{"formula": "amorphous 73.6Nb2O5·7.5La2O3·7.5Ta2O5·11.3SiO2", "xc": "r2SCAN+rVV10", "remark": "a learned potential made the glass", "density [g/cm^3]": 4.56}
{"formula": "Li2LaGaO4 (lithium lanthanum gallium oxide)", "sg": "I-42m, tetragonal", "xc": "hybrid DFT (HSE06)", "remark": "without LO-TO splitting", "highest optical phonon frequency at Γ [1/cm]": 635}
{"formula": "MgHgSe2 (magnesium mercury selenide)", "sg": "P1, triclinic", "xc": "r2SCAN+rVV10", "phonon free energy F_ph(50 K) [meV atom⁻¹]": 24, "phonon free energy F_ph(100 K) [meV atom⁻¹]": 17, "phonon free energy F_ph(200 K) [meV atom⁻¹]": -11, "phonon free energy F_ph(298 K) [meV atom⁻¹]": -49, "phonon free energy F_ph(600 K) [meV atom⁻¹]": -211, "phonon free energy F_ph(1000 K) [meV atom⁻¹]": -484}
{"formula": "Al3InN3P", "sg": "Amm2, orthorhombic", "xc": "hybrid DFT (HSE06)", "lowest ω_opt(Γ) (< 0 if imaginary) [1/cm]": 64.63}